Within r2SCAN+U, Fe$_2$OF$_4$ in Cc, No. 9 is found to have a net spin moment of 0.0 Bohr magnetons per atom.